Calculated properties

Sc2NiIn2Sn4 (space group No. 65)
functional: r2SCAN meta-GGA
net magnetic moment: 0.00 μB per formula unit

Y2CI2 (space group P-3m1)
functional: r²SCAN+rVV10
net moment m per formula unit: 0.00 Bohr magnetons

MnTe2 (space group No. 166)
functional: TM
net moment per formula unit: 3.02 μB

TaXe8I7F56 (space group No. 79)
functional: r²SCAN+rVV10
net magnetic moment: 0.00 μB/formula unit